r²SCAN+SOC run on ClInS4Sb2 in C2/m, #12, CB electrons finished: 900 K Seebeck coefficient when doped to 1e+18 carriers per cubic centimeter = -624 uV/K, 900 K Seebeck coefficient when doped to 1e+19 carriers per cubic centimeter = -426 uV/K, 900 K Seebeck coefficient when doped to 1e+20 carriers per cubic centimeter = -229 uV/K, 900 K Seebeck coefficient when doped to 1e+21 carriers per cubic centimeter = -69 uV/K
r²SCAN+SOC run on LiO2Sc in I41/amd, #141, CB electrons finished: 900 K Seebeck coefficient when doped to 1e+18 carriers per cubic centimeter = -651 uV/K, 900 K Seebeck coefficient when doped to 1e+19 carriers per cubic centimeter = -453 uV/K, 900 K Seebeck coefficient when doped to 1e+20 carriers per cubic centimeter = -266 uV/K, 900 K Seebeck coefficient when doped to 1e+21 carriers per cubic centimeter = -141 uV/K